Simulation summary

Compound & Space group & System & Functional & Result \\
\hline
InAlN$_{2}$ (indium aluminum nitride) & Pna2$_{1}$, No. 33 & antisite nitrogen on the aluminum sublattice, in equilibrium with the phases into which the crystal would decompose & r²SCAN with HSE06 band edges & formation energy with Fermi level in mid gap 6.19 eV \\
Al2S3 & I41/amd & F on S's site, site 16h at 0 0.01 0.08, in the growth that favours it most & r²SCAN with HSE06 band edges & formation energy with Fermi level in mid gap 0.34 eV \\
C$_{26}$H$_{12}$F$_{2}$N$_{2}$O$_{4}$ & P2$_{1}$/c, No. 14 & at 0.5 GPa & r²SCAN+D3(BJ) & calculated band gap 1.66 eV \\
VMn$_{5}$Ga$_{4}$ intermetallic & P4/mmm, No. 123 & - & DFT-r2SCAN & elastic constant (C11) 107 GPa; elastic constant (C12) 73.3 GPa; elastic constant (C13) 65.8 GPa; elastic constant (C33) 121 GPa; elastic constant (C44) 62.0 GPa; elastic constant (C66) 85.7 GPa \\
BaSrBiInSeS4 & Cmc21 & (010) surface & r²SCAN+rVV10 & surface energy 0.56 J/m2 \\
Sc$_{12}$PdIn$_{3}$ intermetallic & P4/mmm, No. 123 & - & DFT-r2SCAN & mean Bader charge (Sc) 0.90 e; mean Bader charge (Pd) -2.96 e; mean Bader charge (In) -2.42 e \\
La$_{6}$Ir$_{2}$O (lanthanum iridium oxide) & P2$_{1}$/c, No. 14 & (001) facet, terminated by 2 La, with LaIr beneath & DFT-r2SCAN & work function 2.51 eV \\
chromium tantalate (CrTaO$_{4}$) & P2/c, No. 13 & (010) facet & DFT-r2SCAN & surface energy 1.55 J/m2 \\
Zr$_{6}$OsCl$_{15}$ (zirconium osmium chloride) & Im$\bar{3}$m, No. 229 & - & r²SCAN+rVV10 & nearest neighbours (Zr–Os) 2.54 Å; nearest neighbours (Zr–Cl) 2.57 Å \\
NbFe4Cu & F-43m & - & DFT-r2SCAN & states at the Fermi level per eV per atom of its element (Nb 4d) 0.83; states at the Fermi level per eV per atom of its element (Fe 3d) 1.15; states at the Fermi level per eV per atom of its element (Cu 3d) 0.32 \\
film of cubic Ni(100) on tetragonal VNi$_{3}$(001) & - & - & r²SCAN+rVV10 & work of separation 6.48 J/m²; shortest distance across 2.44 Å; contact potential 0.224 eV \\
OsO2Br2 & I4/mmm & - & r²SCAN+rVV10 & density 6.17 g/cm³; energy above competing phases 15 meV/atom; cohesive energy 4.12 eV/atom; states at Fermi level 0.67 per eV per atom \\